compound  space group  functional  result
VMg₃₀YO₃₂  P4/mmm, tetragonal  r2SCAN+U  V_zz(Y) 0.23 ×10²¹ V/m²; asymmetry parameter of the electric field gradient at Y 0.00; V_zz(V) 0.07 ×10²¹ V/m²; asymmetry parameter of the electric field gradient at V 0.00; magnitude of e²qQ/h at the V site 0.088 MHz; highest ν_NQR(V) 0.019 MHz
YbRbFr₂Cl₆  Fm3̄m, cubic  r2SCAN+rVV10  V_zz(Fr) -0.76 ×10²¹ V/m²; asymmetry parameter of the electric field gradient at Fr 0.00; V_zz(Rb) 0.39 ×10²¹ V/m²; asymmetry parameter of the electric field gradient at Rb 0.00; magnitude of e²qQ/h at the Rb site 1.25 MHz; highest ν_NQR(Rb) 0.624 MHz
MoP2O7  P21/c  r2SCAN+U  V_zz(Mo) -12.8 ×10²¹ V/m²; asymmetry parameter of the electric field gradient at Mo 0.14; magnitude of e²qQ/h at the Mo site 6.83 MHz; highest ν_NQR(Mo) 2.04 MHz
Sc2Al  I4/mmm  r2SCAN meta-GGA  V_zz(Sc) -0.97 ×10²¹ V/m²; asymmetry parameter of the electric field gradient at Sc 0.00; magnitude of e²qQ/h at the Sc site 5.16 MHz; highest ν_NQR(Sc) 1.11 MHz; V_zz(Al) -2.07 ×10²¹ V/m²; asymmetry parameter of the electric field gradient at Al 0.00
UCaK₄Si₄O₁₄  P4̄n2, tetragonal  r2SCAN meta-GGA  V_zz(Si) -3.88 ×10²¹ V/m²; asymmetry parameter of the electric field gradient at Si 0.53
Ga₁₀AgLa₂  I4/mmm, tetragonal  r2SCAN meta-GGA  V_zz(La) 1.68 ×10²¹ V/m²; asymmetry parameter of the electric field gradient at La 0.00; magnitude of e²qQ/h at the La site 8.39 MHz; highest ν_NQR(La) 1.80 MHz; V_zz(Ag) 1.62 ×10²¹ V/m²; asymmetry parameter of the electric field gradient at Ag 0.00
RuSnBaO₆  P3̄1c, trigonal  r2SCAN meta-GGA  V_zz(Ba) 6.21 ×10²¹ V/m²; asymmetry parameter of the electric field gradient at Ba 0.68; magnitude of e²qQ/h at the Ba site 35.4 MHz; highest ν_NQR(Ba) 19.0 MHz; V_zz(Sn) 10.4 ×10²¹ V/m²; asymmetry parameter of the electric field gradient at Sn 0.22
Ga₂IrRhLa  I4̄m2, tetragonal  r2SCAN meta-GGA  V_zz(Ga) -2.68 ×10²¹ V/m²; asymmetry parameter of the electric field gradient at Ga 0.53; magnitude of e²qQ/h at the Ga site 11.1 MHz; highest ν_NQR(Ga) 5.80 MHz
Zn₃CdSe₄  P4̄3m, cubic  r2SCAN meta-GGA  V_zz(Cd) 0.00 ×10²¹ V/m²; V_zz(Zn) -1.32 ×10²¹ V/m²; asymmetry parameter of the electric field gradient at Zn 0.00; magnitude of e²qQ/h at the Zn site 3.89 MHz; highest ν_NQR(Zn) 1.17 MHz; V_zz(Se) -3.51 ×10²¹ V/m²
Sc2Pd  Fd-3m  r2SCAN meta-GGA  V_zz(Pd) 0.53 ×10²¹ V/m²; asymmetry parameter of the electric field gradient at Pd 0.00; magnitude of e²qQ/h at the Pd site 8.43 MHz; highest ν_NQR(Pd) 2.53 MHz
NpIn₂Br₄Cl₂  C2/m, monoclinic  r2SCAN+U  V_zz(In) -2.34 ×10²¹ V/m²; asymmetry parameter of the electric field gradient at In 0.39; magnitude of e²qQ/h at the In site 43.7 MHz; highest ν_NQR(In) 7.19 MHz; V_zz(Br) -8.06 ×10²¹ V/m²; asymmetry parameter of the electric field gradient at Br 0.64
KPaP₂O₈  P3̄, trigonal  r2SCAN meta-GGA  V_zz(P) -5.91 ×10²¹ V/m²; asymmetry parameter of the electric field gradient at P 0.00
MnAcTeO₆  Cc, monoclinic  r2SCAN+U  V_zz(Mn) -5.38 ×10²¹ V/m²; asymmetry parameter of the electric field gradient at Mn 0.60; magnitude of e²qQ/h at the Mn site 42.9 MHz; highest ν_NQR(Mn) 12.1 MHz; V_zz(Ac) -24.9 ×10²¹ V/m²; asymmetry parameter of the electric field gradient at Ac 0.06
Ag₂IBr  I4̄2d, tetragonal  r2SCAN+rVV10  V_zz(Br) 2.59 ×10²¹ V/m²; asymmetry parameter of the electric field gradient at Br 0.00; magnitude of e²qQ/h at the Br site 19.3 MHz; highest ν_NQR(Br) 9.67 MHz
SrS₂  I4/mcm, tetragonal  r2SCAN meta-GGA  V_zz(Sr) -0.46 ×10²¹ V/m²; asymmetry parameter of the electric field gradient at Sr 0.00; magnitude of e²qQ/h at the Sr site 3.36 MHz; highest ν_NQR(Sr) 0.560 MHz; V_zz(S) 26.6 ×10²¹ V/m²; asymmetry parameter of the electric field gradient at S 0.01
WSi2O6  C2/c  r2SCAN+U  V_zz(W) -30.1 ×10²¹ V/m²; asymmetry parameter of the electric field gradient at W 0.18; V_zz(Si) 2.98 ×10²¹ V/m²; asymmetry parameter of the electric field gradient at Si 0.41
ScAg2In4  P4/mmm  r2SCAN meta-GGA  V_zz(In) 9.98 ×10²¹ V/m²; asymmetry parameter of the electric field gradient at In 0.44; magnitude of e²qQ/h at the In site 186 MHz; highest ν_NQR(In) 30.6 MHz
InZr₂Y  Cmcm, orthorhombic  r2SCAN meta-GGA  V_zz(Y) -2.11 ×10²¹ V/m²; asymmetry parameter of the electric field gradient at Y 0.52; V_zz(In) 8.67 ×10²¹ V/m²; asymmetry parameter of the electric field gradient at In 0.48; magnitude of e²qQ/h at the In site 162 MHz; highest ν_NQR(In) 26.5 MHz
ThRuAsN  P4/nmm  r2SCAN meta-GGA  V_zz(Th) 16.5 ×10²¹ V/m²; asymmetry parameter of the electric field gradient at Th 0.00; magnitude of e²qQ/h at the Th site 1237 MHz; highest ν_NQR(Th) 371 MHz; V_zz(Ru) 4.38 ×10²¹ V/m²; asymmetry parameter of the electric field gradient at Ru 0.00
Re₃S₄Cl  P2₁/c, monoclinic  r2SCAN meta-GGA  V_zz(Cl) 17.8 ×10²¹ V/m²; asymmetry parameter of the electric field gradient at Cl 0.63; magnitude of e²qQ/h at the Cl site 35.1 MHz; highest ν_NQR(Cl) 18.7 MHz
Ho5Si3B  P63/mcm  r2SCAN meta-GGA  V_zz(Si) 3.34 ×10²¹ V/m²; asymmetry parameter of the electric field gradient at Si 0.32; V_zz(B) 0.59 ×10²¹ V/m²; asymmetry parameter of the electric field gradient at B 0.00; magnitude of e²qQ/h at the B site 0.582 MHz; highest ν_NQR(B) 0.291 MHz
YEr₂Li₃Se₆  C2/m, monoclinic  r2SCAN meta-GGA  V_zz(Y) 0.57 ×10²¹ V/m²; asymmetry parameter of the electric field gradient at Y 0.12
CaAg4Al2  I4/mmm  r2SCAN meta-GGA  V_zz(Al) -0.46 ×10²¹ V/m²; asymmetry parameter of the electric field gradient at Al 0.00; magnitude of e²qQ/h at the Al site 1.65 MHz; highest ν_NQR(Al) 0.494 MHz
Pb₂RbCsF₆  Amm2, orthorhombic  r2SCAN meta-GGA  V_zz(Cs) 9.57 ×10²¹ V/m²; asymmetry parameter of the electric field gradient at Cs 0.47; magnitude of e²qQ/h at the Cs site 0.793 MHz; highest ν_NQR(Cs) 0.166 MHz; V_zz(Rb) 5.45 ×10²¹ V/m²; asymmetry parameter of the electric field gradient at Rb 0.10